Computed values

Crystal, Symmetry, Theory, Remark, Result
Ga1 Li1 Se4 Sn1, "I4̄, no. 82", r²SCAN+rVV10, -, unit-cell volume 365.0 Å³; number of atoms in the cell 14
Ag1 Cu1 O1, "Cmme, no. 67", GGA-PBEsol, -, unit-cell volume 175.6 Å³; number of atoms in the cell 12
Co2 Ir3 Ru1, "P1̄, no. 2", SevenNet-0 (machine-learned potential), not the ground state, unit-cell volume (6 atoms) 80.32 Å³; volume per atom 13.39 Å³
Ag1 In1 S1 Se1, "Cc, no. 9", PET-OMat-S (machine-learned potential), -, unit-cell volume (Z = 4) 431.9 Å³